| formula | space group | system | method | remark | result |
|---|---|---|---|---|---|
| Pd4AgAu3 | P2/m | - | r²SCAN | - | CIE 1976 lightness 82; CIELAB a* 0.00; CIE 1976 b* coordinate 5; chroma C* 5 |
| Rb2Ti(PO4)2 | P-3 | - | r²SCAN | - | shear modulus of elasticity 23.7 GPa; E 60.7 GPa; negative ratio of transverse to axial strain 0.28; D_calc 3.27 g/cc; bulk modulus of elasticity 46.3 GPa; A^U 1.4 |
| β-Ga2O3 | C2/m | Sn_i diffusion, doubly positive | HSE | - | migration barrier height along [0 1 0] 1.08 eV |
| Nb3Rh/CdZnTe2(001) contact | - | - | r2SCAN with HSE06 band edges | this method failed its lab check | electron barrier height 0.90 eV; hole barrier height 0.57 eV |
| AgAuAl2O4 | P-6m2 | at 300 kelvin | r²SCAN | - | phonon frequency at 50% of cumulative κ_lat (grain size 100 nm) 162 1/cm; phonon frequency at 90% of cumulative κ_lat (grain size 100 nm) 392 1/cm |
| C10H14N8O5 | Pmmn | - | r2SCAN+rVV10 | - | average Bader charge of C 1.25 e; average Bader charge of H 0.29 e; average Bader charge of O -1.27 e; average Bader charge of N -1.29 e |
| Sr2GeO4(011) | P21/c | top layer O, then O, O and Ge | r²SCAN | - | energy of occupied surface states above the valence band maximum 0.48 eV; onset of empty surface states below the bulk CB edge 0.35 eV; isotropic surface stress f (tensile positive) -0.2 N/m |
| SrSnB2S6 | R-3 | - | r²SCAN | - | electron polaron coupling constant α 2.93; electron polaron binding energy 68 meV; polaron effective mass m*p (electron) 1.8 mₑ; hole polaron coupling constant (Froehlich alpha) 2.82; polaron binding energy Ep (holes) 66 meV; polaron-renormalized hole effective mass 1.8 mₑ |
| rutile-type CrO2 | - | - | HSE | - | characteristic Debye temperature Θ 830 K |
| Y3IrAg | Fmmm | - | r²SCAN | metallic, and in good metals electrons carry most of the heat | ratio of bulk modulus to shear modulus 4.50; longitudinal speed of sound 3.48 km/s; shear-wave speed cs 1.44 km/s; average elastic wave velocity vm 1.63 km/s; characteristic Debye temperature Θ 167 K; minimum lattice thermal conductivity 0.42 W/m·K |
| CaNb2F12 | C2 | - | r2SCAN+rVV10 and r2SCAN | - | C44 8.3 GPa; C55 15.6 GPa; C66 9.9 GPa; C15 4.2 GPa; C25 -4.2 GPa; C35 0.3 GPa |
| CdAlRhS4 | P4122 | - | r2SCAN shifted to the HSE06 gap | - | threshold energy for direct absorption of 1 per micrometer 2.98 eV; theoretical absorption onset energy minus bandgap 0.34 eV; threshold energy for direct absorption of 10 per micrometer 3.15 eV; absorption coefficient at 589 nm from direct transitions 0.00 per μm; ideal solar conversion efficiency of a 0.5 micron thick PV cell without phonon-assisted absorption 4.2 % |
| Cu2CdGeTeS3 | Cm | - | r²SCAN | - | high-frequency dielectric constant ε∞ (r2SCAN) 9.58 |
| Ba2Zn2In | C2/m | - | r²SCAN | - | Ba 5p electron count per atom (filled states) 6.0; occupied Ba 5p band centre relative to EF -14.14 eV; Zn 3d electron count per atom (filled states) 10; occupied Zn 3d band centre relative to EF -7.15 eV; In 5s electron count per atom (filled states) 1.7; occupied In 5s band centre relative to EF -5.13 eV |
| C26H24Cl2N8NiO10S2 | P-1 | - | r2SCAN+rVV10 | - | E above hull 486 meV per atom; cohesive energy (E_coh) 4.70 eV/atom; D_calc 1.79 g/cc |
| Zn3Al24O40 | Cm | - | r²SCAN | - | C11 386 GPa; C12 131 GPa; C13 102 GPa; C22 400 GPa; C23 101 GPa; C33 369 GPa |
| LiMgIn | P63/mmc | - | r²SCAN | - | D_calc 3.99 g/cc; energy above the convex hull of competing phases 19 meV per atom; cohesive energy (E_coh) 2.15 eV/atom; total DOS at the Fermi energy 0.31 per eV per atom |
| PtP2O6 | Pmna | (010) surface, ending in half a plane of Pt over 2 O, from the bulk band edges | HSE | - | E_vac − E_VBM 8.52 eV |
| MnCu5Al2 | P4/mmm | - | r²SCAN | - | worst-axis resistivity scaling figure of merit ρ0 × λ 25.1 ×10⁻¹⁶ Ω m² |
| K2InP2S7 | C2/m | - | r2SCAN and r2SCAN+rVV10 | - | ion-clamped dielectric constant 4.22; ionic dielectric constant 3.64; refr. index 2.05; linear birefringence 0.273; reflectance R (hν < Eg) 0.119; electronic contribution to the polarizability 37.6 Å³ per formula unit |
| AgSnNb2S4 | P-3m1 | - | r²SCAN | - | PDOS(EF) of silver 4d orbitals per eV per atom of Ag 0.005; PDOS(EF) of tin 5s orbitals per eV per atom of Sn 0.090; PDOS(EF) of tin 5p orbitals per eV per atom of Sn 0.27; PDOS(EF) of niobium 4d orbitals per eV per atom of Nb 0.52; PDOS(EF) of sulfur 3p orbitals per eV per atom of S 0.068 |
| MoSe2 | P-6m2 | - | GFN1-xTB (tight binding) | doubtful: it relaxed to a cell whose proportions differ from the given one's by over 8% | average volume per atom 20.8 Å3/atom |
| ordered Ba0.5Sr0.5F2 | P4/mmm | - | HSE06+BSE | - | Eb (lowest direct exciton) 1.333 eV; energy of the lowest optically active exciton 7.526 eV; BSE refractive index at 589 nm 1.592 |
| CaLaMg2In2 | P-3m1 | - | r²SCAN | - | unscreened free-carrier plasma energy ħω_p 3.48 eV; minimum Drude plasma frequency over polarization directions 3.19 eV; lowest bulk plasmon energy 11.49 eV; localized surface plasmon resonance quality factor −ε1/ε2 at 633 nm 0.01; solar-weighted absorptance of an optically thick sample 43 %; T_lum (film thickness 10 nm) 28 % |
| Hf2SiGeO8 | Pmma | - | HSE | doubtful: two programs disagree under PBEsol | theoretical smallest direct gap 3.537 eV |
| Ca2(CN2)F2 | P-3m1 | at 600 kelvin | r²SCAN | - | percentage ratio of third-order to harmonic forces under classical thermal sampling 24; Γ_4ph as a percentage of Γ_total for heat-carrying phonons 34; percentage of lattice thermal conductivity from wave-like tunnelling 16 |
| Ag3PSe4 | Pmn21 | +3% biaxial strain in the (001) plane | GGA-PBEsol | - | average volume per atom 24.1 Å3/atom |
| CoIr2S5 | P21/m | - | r2SCAN+rVV10 | - | magnetic moment 0.00 μ_B/atom |
| Ta2O5 | Cmcm | - | r²SCAN | - | electron polaron coupling constant α 2.74; electron polaron binding energy 231 meV; polaron effective mass m*p (electron) 2.4 mₑ; hole polaron coupling constant (Froehlich alpha) 3.37; polaron binding energy Ep (holes) 289 meV; mean LO phonon frequency ωLO 82 meV |
| Mg2Ir2B | Cmmm | 193Ir Mössbauer spectrum | r²SCAN | - | δ(Ir) relative to metallic Ir 0.02 mm/s |
| Nb5Ru10ZnB4 | P4/m | - | r²SCAN | - | theoretical band gap 0.00 eV |
| Mg4CuSi | I422 | - | r²SCAN | doubtful: the k-mesh, or the interpolation on it, may be too coarse | a 6.621 Å; lattice parameter c 5.027 Å |